Computed values

crystal	space group	case	theory	remark	valence band maximum below the vacuum level [eV]
EuDyCuS3	Pnma	(001) surface, ending in half a plane of Eu over S, from the bulk band edges	hybrid DFT (HSE06)	4f levels left out	3.43
CaPb2S3	Immm	(001) surface	r2SCAN+rVV10	-	4.56
wurtz-kesterite Cu2ZnSiS4 (010)	-	-	DFT (r2SCAN)	-	5.25
Sc2GeS4 (001)	Pnma	S termination above Ge, from the bulk band edges	hybrid DFT (HSE06)	-	6.11